| formula | symmetry | functional | width of hyperbolic range [eV] | mean interband ε2 from 800 to 2500 nm |
|---|---|---|---|---|
| AuSb2As | Pmm2 | r2SCAN | 0.00 | 62 |
| Y2Ir3CuGa4 | P-4m2 | r2SCAN | 0.00 | 42 |
| PdZrHf | P4/nmm, #129 | r2SCAN | 0.00 | 32 |
| IrRh<sub>5</sub> | C2/m, #12 | r2SCAN | 0.00 | 65 |
| GaIn<sub>2</sub>AgBa | I4mm, #107 | r2SCAN | 0.00 | 21 |
| Zn<sub>2</sub>Ni<sub>4</sub>Sr<sub>3</sub> | C2/m, #12 | r2SCAN | 0.00 | 28 |
| CdAg<sub>2</sub>Rb<sub>3</sub>Cl<sub>9</sub> | P-3m1, #164 | r2SCAN+rVV10 | 0.00 | 7.0 |
| AuPd<sub>8</sub>Ti<sub>2</sub> | C2/m, #12 | r2SCAN | 0.00 | 46 |